formula & symmetry & system & method & Sommerfeld coefficient [mJ/(mol K²)] \\
\hline
Sc4RhCo2Hg & R-3m & +2.4% biaxial strain in the (0001) plane & PBEsol+DMFT & 17.184 \\
Na2Co2Ca3BaN2 & Fmmm & - & PBEsol+DMFT & 17.43 \\
intermetallic CoCu5 & Pm & - & PBEsol+DMFT & 32.220 \\
TiTaS2Te2 & P3m1 & on the lattice of ZrTaS2Te2 & PBEsol+DMFT & 8.706 \\
nickel gallium telluride (Ni3GaTe2) & - & freestanding sheet, two layers, turned 180°, Te over Te & PBEsol+DMFT & 10.110 \\
titanium ruthenium carbide (Ti2Ru6C) & Fm-3m & - & PBEsol+DMFT & 19.116 \\
intermetallic ScIrCoIn & F-43m & - & PBEsol+DMFT & 4.412 \\
V2GaSi & P63/mmc & - & PBEsol+DMFT & 12.776 \\
nickel antimonide (NiSb2) & Pnnm & - & PBEsol+DMFT & 3.537 \\
intermetallic ZrRuRhGa & F-43m & - & PBEsol+DMFT & 0.800 \\
calcium lead niobium oxide (CaPb2Nb3O9) & P-3m1 & - & PBEsol+DMFT & 12.15 \\
γ-Nb4N3 & - & +1.5% uniaxial strain along [110], other dimensions held & PBEsol+DMFT & 8.218 \\
Ni4IrCu2 & C2/m & - & PBEsol+DMFT & 32.977 \\
intermetallic NbPt & Amm2 & - & PBEsol+DMFT & 5.264 \\
intermetallic Co2PdNi6 & C2/m & - & PBEsol+DMFT & 274.23 \\
r-Al2Ti & - & - & PBEsol+DMFT & 2.520 \\